First-principles data

According to DFT (PBEsol), hexagonal Sn1 Zr3 [No. 194] has a unit cell volume (Z = 2) of 172.1 Å³ and a volume per atom of 21.51 Å³.